## CsBe$_2$F$_5$ (#150)
DFT-PBE results
cell volume (Z = 1): 138.1 Å³

## Ba$_2$Pt$_4$Sn$_3$Bi (#115)
HISS results
cell volume (Z = 1): 245.1 Å³
volume per atom: 24.51 Å³

## SrPbCu$_4$O$_4$ (#2)
r2SCAN+U results
cell volume (20 atoms): 301.0 Å³
volume per atom: 15.05 Å³

## normal spinel magnesium orthotitanate (#227)
rigid-ion Morse (force field) results
unit-cell volume (56 atoms): 605.3 Å³

## MnGeCl4 (Fdd2)
r2SCAN+U results
volume of the conventional unit cell (Z = 8): 1165 Å³
volume per atom: 24.28 Å³

## TaMoN$_2$ (#164)
DFT-r2SCAN results
cell volume V: 41.61 Å³
number of formula units Z: 1

## skutterudite cobalt triphosphide
MS2 results
unit-cell volume (32 atoms): 456.3 Å³
volume per atom: 14.26 Å³

## Rb$_2$PbHgCl$_6$ (#148)
r2SCAN+rVV10 results
unit cell volume (hexagonal axes, Z = 3): 922.2 Å³

## BaWN$_3$ (#1)
DFT-r2SCAN results
conventional cell volume: 155.9 Å³
number of atoms in the cell: 10

## Zr$_6$ZnBi$_2$ (#189)
r2SCAN+rVV10 results
volume of the unit cell (9 atoms): 202.6 Å³
volume per atom: 22.51 Å³

## La3Au3SbP2H3 (R3)
PET-OMAD-S (machine-learned potential) results
volume of the conventional unit cell (hexagonal axes, 36 atoms): 658.8 Å³

## TaNbO$_5$ (#8)
DFT-HSE06 results
cell volume (14 atoms): 249.7 Å³